{"compound": "InZr2AsS2", "space_group": "P-3m1", "method": "r²SCAN", "magnetic moment [μB/atom]": 0.0}
{"compound": "Y3Zr", "space_group": "P-6m2", "method": "r²SCAN", "magnetic moment [μB/atom]": 0.0}
{"compound": "PuCoSb", "space_group": "F4̄3m, cubic", "method": "r²SCAN", "magnetic moment [μB/atom]": 1.3}
{"compound": "SnV₄Se₈", "space_group": "C2/m, monoclinic", "method": "r²SCAN", "magnetic moment [μB/atom]": 0.0}
{"compound": "Ag₅Mn₂Cl₁₂", "space_group": "C2/m, monoclinic", "method": "r²SCAN+U", "magnetic moment [μB/atom]": 0.4}
{"compound": "Ho5Pt3", "space_group": "P63/mcm", "method": "r²SCAN", "remark": "4f moments left out", "magnetic moment [μB/atom]": 0.0}
{"compound": "Rb₂ReO₂F₄", "space_group": "C2/m, monoclinic", "method": "r²SCAN", "magnetic moment [μB/atom]": 0.0}
{"compound": "CuNi₂Co₃", "space_group": "P4/mmm, tetragonal", "method": "OFR2", "magnetic moment [μB/atom]": 1.1}
{"compound": "Cs₂Pt₃Se₄", "space_group": "Fmmm, orthorhombic", "method": "HSE", "magnetic moment [μB/atom]": 0.0}
{"compound": "Y₅Rh₂Pt₂", "space_group": "Pnma, orthorhombic", "method": "r²SCAN+rVV10", "magnetic moment [μB/atom]": 0.0}
{"compound": "V₃OF₇", "space_group": "C222₁, orthorhombic", "method": "r²SCAN+U", "magnetic moment [μB/atom]": 0.5}
{"compound": "Na₆Cu₉(PO₄)₈", "space_group": "P1̄, triclinic", "method": "r²SCAN+U", "magnetic moment [μB/atom]": 0.0}
{"compound": "Gd₃ZnO", "space_group": "Pm3̄m, cubic", "method": "r²SCAN", "magnetic moment [μB/atom]": 0.0}
{"compound": "Ti3Cu4Ge4", "space_group": "Immm", "method": "r²SCAN", "magnetic moment [μB/atom]": 0.1}
{"compound": "CoVO₃", "space_group": "P1̄, triclinic", "method": "r²SCAN+U", "magnetic moment [μB/atom]": 0.0}
{"compound": "Ni₇Pd₂", "space_group": "P3̄1m, trigonal", "method": "optPBE-vdW", "magnetic moment [μB/atom]": 0.6}
{"compound": "CaCeBi", "space_group": "I4/mmm, tetragonal", "method": "r²SCAN+rVV10", "magnetic moment [μB/atom]": 0.6}
{"compound": "SrMnSn₂Br₈", "space_group": "P2/m, monoclinic", "method": "r²SCAN+U+rVV10", "magnetic moment [μB/atom]": 0.0}
{"compound": "Na2W2O7", "space_group": "Cmce", "method": "r²SCAN", "magnetic moment [μB/atom]": 0.0}
{"compound": "Cu3Ru4O12", "space_group": "Im-3", "method": "r²SCAN+U", "magnetic moment [μB/atom]": 0.4}
{"compound": "Mn₂RuAl₃", "space_group": "P4/mmm, tetragonal", "method": "LDA (VWN)", "magnetic moment [μB/atom]": 0.7}
{"compound": "ZnMnF₄", "space_group": "C2/c, monoclinic", "method": "r²SCAN+U", "magnetic moment [μB/atom]": 0.0}
{"compound": "VPS4", "space_group": "C2/m", "method": "r²SCAN+rVV10", "magnetic moment [μB/atom]": 0.0}
{"compound": "K₂V(CO₃)(PO₄)", "space_group": "P2₁/m, monoclinic", "method": "r²SCAN+U", "magnetic moment [μB/atom]": 0.0}